DFT results

With r²SCAN, we obtain for VPt6Ga in P4/mmm a volume of the conventional unit cell of 118.8 Å³ and a number of atoms in the cell of 8.

With r2SCAN+U+rVV10, we obtain for MgNi2F6 in P-31m a cell volume (Z = 1) of 96.48 Å³.

Calculations on Sr3Mg in No. 221 with r²SCAN yield a cell volume (Z = 1) of 183.1 Å³ and a volume per atom of 45.78 Å³.

With PET-OMAD-S (machine-learned potential), we obtain for Zr2TiC3 in No. 139 a cell volume V of 142.4 Å³ and a number of formula units Z of 2.

With HSE06, we obtain for FrRuF6 in No. 166 a cell volume V (hexagonal axes) of 490.0 Å³, a number of formula units Z of 3 and a volume per atom of 20.42 Å³.

Calculations on CrCu3 in I4/mmm with r²SCAN yield a volume of the conventional unit cell (Z = 2) of 98.88 Å³.

Calculations on V3Mn5Si16 in P222 with r²SCAN yield a volume of the unit cell (24 atoms) of 280.6 Å³ and a volume per atom of 11.69 Å³.

With HSE06+D3, we obtain for Tl2ZnSe4 in No. 227 a volume of the unit cell (56 atoms) of 1413 Å³ and a volume per atom of 25.24 Å³.

With r2SCAN+rVV10, we obtain for CuIn2Al2F15 in No. 167 a unit cell volume (hexagonal axes, Z = 6) of 1399 Å³.

Calculations on TiPtZn in No. 63 with vdW-DF2 yield a volume of the unit cell (Z = 4) of 200.2 Å³.

With LDA, we obtain for CASN in No. 9 a unit cell volume of 273.4 Å³ and a number of formula units Z of 4.

Calculations on rutile ruthenium dioxide with r2SCAN+rVV10 yield a conventional cell volume (6 atoms) of 62.46 Å³.

Calculations on Co2CuGe2 in Pnma with r²SCAN yield a cell volume of 256.2 Å³ and a number of formula units Z of 4.

With LDA, we obtain for CsRbCa2As2 in No. 99 a unit cell volume of 199.4 Å³ and a number of atoms in the cell of 6.

Calculations on CaGeN2 in No. 122 with r²SCAN yield a unit cell volume (16 atoms) of 210.1 Å³ and a volume per atom of 13.13 Å³.

Calculations on PdHgAl in P4mm with r²SCAN yield a cell volume of 102.8 Å³ and a number of formula units Z of 2.